DFT results

CsCl-type LaAg
functional: optB86b-vdW
volume of the conventional unit cell: 54.04 Å³
number of formula units Z: 1

Heusler ZrNi2In
functional: PET-OMAD-S (machine-learned potential)
volume of the conventional unit cell (16 atoms): 241.9 Å³
volume per atom: 15.12 Å³

matlockite (PbFCl)
functional: GGA-PBEsol
unit cell volume: 123.9 Å³
number of atoms in the cell: 6

Sn3Ge2 (P-3, trigonal)
functional: r²SCAN
cell volume: 2418 Å³
number of formula units Z: 16

Zn2PbTe4 (Fmm2, orthorhombic)
functional: GGA-PBEsol
unit-cell volume (Z = 4): 864.6 Å³

SrAs3 (strontium triarsenide) (C2/m, monoclinic)
functional: r²SCAN+rVV10
cell volume (16 atoms): 399.8 Å³
volume per atom: 24.99 Å³

SbTeS (C2/m)
functional: PET-OMAD-S (machine-learned potential)
remark: doubtful: it relaxed to a cell whose proportions differ from the given one's by over 8%
cell volume V: 327.2 Å³
number of formula units Z: 4

La2Fe2O3S2 (I4/mmm, tetragonal)
functional: r²SCAN
unit cell volume: 292.2 Å³
number of formula units Z: 2
volume per atom: 16.23 Å³

Ca7Ag24CuF48 (Cmm2)
functional: r²SCAN
unit cell volume (Z = 2): 2520 Å³
volume per atom: 15.75 Å³

GaAs (P63/mmc)
functional: r²SCAN
volume of the unit cell (4 atoms): 76.47 Å³

MoSi3C4 (P3m1)
functional: GGA-PBEsol
conventional cell volume (Z = 1): 87.57 Å³

Gd2Ni2O5 (Ima2, orthorhombic)
functional: r²SCAN+U
cell volume (Z = 4): 448.2 Å³
volume per atom: 12.45 Å³